Compound, Symmetry, Method, Result
ThGeS, I4/mmm, DFT-r2SCAN, cell volume (12 atoms) 270.1 Å³
CuAs3, Im-3m, DFT-r2SCAN, unit cell volume 142.1 Å³; number of formula units Z 2
YCoBN, P4/nmm, DFT-HSE06, volume of the conventional unit cell (Z = 2) 88.42 Å³
YPS, Pnma, DFT-r2SCAN, cell volume 480.5 Å³; number of atoms in the cell 24
ZrTaGa, P4/nmm, DFT-r2SCAN, unit-cell volume (6 atoms) 113.8 Å³
Ca8PdIn2, C2/m, DFT-r2SCAN, volume of the conventional unit cell 703.1 Å³; number of atoms in the cell 22
Bi2Pd, Fm-3m, DFT-r2SCAN, conventional cell volume (12 atoms) 316.0 Å³
zinc blende CdS, F-43m, RPBE, cell volume V (8 atoms) 216.8 Å³
Sn2OF2, P2_1/m, r²SCAN+rVV10, volume of the conventional unit cell (Z = 2) 174.6 Å³
La4P3S, Cmmm, r²SCAN+rVV10, unit-cell volume (Z = 2) 432.6 Å³
L12 Pd3Sn, -, DFT-PBEsol, unit cell volume 62.81 Å³; number of atoms in the cell 4; volume per atom 15.70 Å³
Ba3ZnO4, R-3c, DFT-r2SCAN, "unit-cell volume (hexagonal axes, Z = 6) 894.5 Å³; volume per atom 18.63 Å³"
B31 NiSi, -, DFT-PBEsol, unit cell volume 94.53 Å³; number of atoms in the cell 8
Hf4Ru5Ga, P4/mmm, r²SCAN+SOC, unit-cell volume (Z = 1) 161.9 Å³
FeCo2Ni3, C2/m, DFT-PBEsol, conventional cell volume 126.1 Å³; number of atoms in the cell 12; volume per atom 10.50 Å³
CaWO4, I4_1/amd, DFT-PBE, unit-cell volume 374.8 Å³; number of atoms in the cell 24; volume per atom 15.62 Å³